DFT results

| crystal | functional | remark | result |
|---|---|---|---|
| Pnma Ir3Si4(100)/P3121 Te(10-10) | r2SCAN+rVV10 | this method failed a lab check: work of separation | separation work 1.72 J m⁻² |
| P42/mnm MnO2(100) on I41/amd NbBO4(110) | r2SCAN+rVV10 | - | separation work 1.94 J m⁻²; minimum interfacial distance 1.81 Å; potential step due to the interface dipole 0.30 eV |
| I41/amd BaCu2O2(001)/F-43m InP(100) | r2SCAN+rVV10 | - | separation work 1.67 J m⁻²; minimum interfacial distance 2.01 Å; potential step due to the interface dipole -0.902 eV |
| Pmn21 WTe2(001)/P63/mmc Nb4AlC3(0001) | r2SCAN+rVV10 | - | separation work 1.79 J m⁻²; minimum interfacial distance 2.71 Å; work function of the film minus that of the substrate 0.12 eV |
| Fm-3m PbS(100)/Cmcm SnSe(010) | r2SCAN+rVV10 | - | separation work 0.538 J m⁻²; minimum interfacial distance 3.32 Å; potential step due to the interface dipole -0.128 eV |
| Fm-3m TiC(100)/P63/mmc Cd(0001) | r2SCAN+rVV10 | - | separation work 1.28 J m⁻²; minimum interfacial distance 2.30 Å; work function of the film minus that of the substrate 0.708 eV |
| P63/mmc V2AlC(0001)/P21/m HfS3(001) | r2SCAN+rVV10 | this method failed a lab check: work of separation | separation work 3.67 J m⁻² |
| P-6m2 WC(11-20)/I4/mcm Ta5Ge3(101) | r2SCAN+rVV10 | - | separation work 5.24 J m⁻²; minimum interfacial distance 1.99 Å; work function of the film minus that of the substrate 0.815 eV |
| P63/mmc Cr2AlC(0001)/Fm-3m ScSe(100) | r2SCAN+rVV10 | - | separation work 2.54 J m⁻²; minimum interfacial distance 2.44 Å; work function of the film minus that of the substrate 1.62 eV |
| R-3m RbYS2(0001)/I4/mmm Ba2ZrS4(110) | r2SCAN+rVV10 | - | separation work 0.264 J m⁻²; minimum interfacial distance 3.50 Å |
| P42/mnm MoO2(101)/P63/mmc Nb2AlC(0001) | r2SCAN+rVV10 | - | separation work 4.14 J m⁻²; minimum interfacial distance 2.01 Å |
| P-62m Pd2Ge(10-11)/R-3m AgScO2(01-12) | r2SCAN+rVV10 | this method failed a lab check: work of separation | separation work 1.35 J m⁻² |